Computed values

When AuGaAl (P42/mmc) is calculated with r2SCAN meta-GGA, the cell volume V (6 atoms) is 109.7 Å³. We ran AM05 on AlCaCu (P4/nmm) and found that its unit cell volume is 120.3 Å³ and its number of formula units Z is 2.